First-principles data

r2SCAN with HSE06 band edges run on KErO2 (R-3m), F on O's site (remark: further charges may be stable) finished: unpaired electron number in the q = +1 state = 0.00, unpaired electron number in the q = 0 state = 1
DFT-r2SCAN run on Sm(OH)2Cl (Pnma) (remark: without LO-TO splitting) finished: highest Γ-point phonon frequency = 3733 1/cm
r2SCAN+SOC run on VP2 (vanadium diphosphide) (C2/m, no. 12), electron transport (remark: The undoped crystal's own electrons and holes change the coefficient by 10 μV/K or more up to 10²⁰ per cm³ at 300 K, up to 10²¹ at 600 K and up to 10²¹ at 900 K, and the second set's often at heavier doping and lower temperature too. Those values hang on the overlap, and on giving electrons and holes the same relaxation time. r2SCAN can close a real gap. HSE06 gives these bands no gap) finished: maximum power factor divided by relaxation time at 300 K = 9.0 ×10¹⁰ W/(m K² s), maximum power factor divided by relaxation time at 600 K = 19 ×10¹⁰ W/(m K² s), maximum power factor divided by relaxation time at 900 K = 16 ×10¹⁰ W/(m K² s)
r2SCAN+U run on Ti5TaO12 (C2/m) finished: Ti–O nearest-neighbor distance = 1.91 Å, Ta–O nearest-neighbor distance = 1.97 Å
DFT-HSE06 run on Rb2PdBr2Cl2 (Pmm2, no. 25) finished: calculated band gap Eg = 2.9 eV
DFT-r2SCAN run on NaCaBe2(BO3)2F (Cc, no. 9) finished: shear modulus = 57 GPa, Young's modulus = 138 GPa
DFT-r2SCAN run on BaCu2O4 (Cmmm, no. 65) finished: E_form = -1.4 eV per atom
r2SCAN with HSE06 band edges run on scheelite-type SrZnF4, V_Sr finished: E(−/0) - E_VBM = 1.13 eV, E_CBM - E(−/0) = 6.48 eV, E(2−/−) - E_VBM = 1.30 eV, E_CBM - E(2−/−) = 6.30 eV